Calculated properties

At the r²SCAN level, BCuSSe [#9] (600 K) shows a phonon thermal conductivity in the a direction inside one 100 nm grain of 2.3 W m-1 K-1, an intragranular κ_lat along the b axis (grain size 100 nm) of 2.1 W m-1 K-1 and a κL ∥ c (within one 100 nm grain) of 2.5 W m-1 K-1.